Computed values

formula; space group; method; result
SnGe3Si; Imm2; DFT-PBEsol; "cell volume 486.9 Å³; number of formula units Z 4; volume per atom 24.35 Å³"
Ga2PAs; P21/m; GFN1-xTB (tight binding); "unit cell volume 195.5 Å³; number of formula units Z 2"
KRbTeSe; P3m1; DFT (r2SCAN); "volume of the conventional unit cell 165.6 Å³; number of formula units Z 1; volume per atom 41.41 Å³"
Hf2CoCuGe2; P3m1; DFT-PBEsol; "cell volume V 92.00 Å³; number of formula units Z 1"
Zn2OS; Pna21; r2SCAN+rVV10; volume of the unit cell (16 atoms) 241.1 Å³
Cu2InGaS4; I-42m; DFT (r2SCAN); "volume of the conventional unit cell (16 atoms) 317.3 Å³; volume per atom 19.83 Å³"
Au; -; DFT (LDA); "cell volume V 67.29 Å³; number of atoms in the cell 4"
ZrAl3SiC4; P3m1; DFT (r2SCAN); "unit-cell volume 102.2 Å³; number of atoms in the cell 9"